Within MACE-MPA-0 (machine-learned potential), rhombohedral zinc tin nitride (space group #166) is found to have a cell volume V (hexagonal axes, Z = 3) of 140.0 Å³.